crystal  space group  theory  result
V<sub>3</sub>Ti<sub>2</sub>C<sub>4</sub>  C2/m  GFN1-xTB (tight binding)  unit cell volume (Z = 2) 174.7 Å³
Cr<sub>3</sub>WO<sub>12</sub>  Pm  rVV10  unit cell volume (16 atoms) 194.8 Å³
MoW<sub>3</sub>S<sub>8</sub>  P-6m2  PBE+D3(BJ)  unit cell volume 208.8 Å³; number of formula units Z 1
NbCr4C2N  R-3m  r²SCAN  unit cell volume (hexagonal axes) 265.2 Å³; number of formula units Z 3